* magnesium tungstate (C2/c): HSE06+D3 unit-cell volume (Z = 4) 292.0 Å³
* Nb$_2$O$_8$RbTa (C2/c): r²SCAN+rVV10 unit-cell volume (48 atoms) 673.4 Å³
* Pd$_4$Si (P4/nmm): DFT (PBEsol) unit-cell volume (Z = 2) 148.6 Å³
* InGa2Al3As5P (Cm): PET-OMat-S (machine-learned potential) unit-cell volume 577.4 Å³, number of formula units Z 2, volume per atom 24.06 Å³
* Se$_3$SnTe$_5$W$_3$ (Pm): PBE+D3(BJ) unit-cell volume 287.9 Å³, number of atoms in the cell 12
* ordered Zn$_{0.5}$Hg$_{0.5}$S$_{0.25}$Se$_{0.75}$ (Cm): DFT (PBEsol) unit-cell volume (16 atoms) 393.9 Å³, volume per atom 24.62 Å³
* fcc niobium: DFT (PBEsol) unit-cell volume (4 atoms) 73.44 Å³
* BrClRb$_2$ (P4/mmm): DFT (PBE) unit-cell volume 137.9 Å³, number of formula units Z 1, volume per atom 34.47 Å³
* Mg8Ga2Si (C2/m): r2SCAN meta-GGA unit-cell volume 445.9 Å³, number of formula units Z 2
* GaN$_4$Y$_3$ (R-3m): r2SCAN meta-GGA unit-cell volume (hexagonal axes, Z = 3) 319.6 Å³
* germanium dioxide (Ima2): r2SCAN meta-GGA unit-cell volume 461.3 Å³, number of atoms in the cell 24, volume per atom 19.22 Å³
* CsCl-type CdTm: r2SCAN meta-GGA unit-cell volume (Z = 1) 51.77 Å³, volume per atom 25.89 Å³
* silicon carbide (Imm2): PET-MAD-S 1.6 (machine-learned potential) unit-cell volume 89.83 Å³, number of atoms in the cell 8
* CrHfO$_2$ (P321): CHGNet 0.3.0 (machine-learned potential) unit-cell volume 147.1 Å³, number of formula units Z 3, volume per atom 12.26 Å³
* O$_6$SnSr$_2$Ti (I4/m): SevenNet-l3i5 (machine-learned potential) unit-cell volume (Z = 2) 259.8 Å³
* Al$_3$Ir$_2$ (I4/mmm): TM unit-cell volume 137.6 Å³, number of atoms in the cell 10
* IrMnTi$_2$ (P4/mmm): DFT-LDA unit-cell volume 52.96 Å³, number of formula units Z 1, volume per atom 13.24 Å³
* Au$_3$FeIn$_{20}$Se$_{32}$ (C2): r²SCAN+rVV10 unit-cell volume 3144 Å³, number of atoms in the cell 112
* MoTaTiW (F-43m): r2SCAN meta-GGA unit-cell volume (16 atoms) 260.5 Å³
* Ge3HfTi2O9 (P4mm): SevenNet-0 (machine-learned potential) unit-cell volume 195.5 Å³, number of formula units Z 1
* Magnéli phase O$_{11}$V$_6$: r2SCAN meta-GGA unit-cell volume 338.6 Å³, number of formula units Z 2
* B$_3$CMo$_6$ (Amm2): DFT-LDA unit-cell volume (20 atoms) 216.3 Å³
* Cs$_2$PbS$_4$Th (P2/m): DFT (PBEsol) unit-cell volume 248.1 Å³, number of formula units Z 1
* AlCr$_3$Nb$_2$ (R-3m): r2SCAN meta-GGA unit-cell volume (hexagonal axes) 254.0 Å³, number of formula units Z 3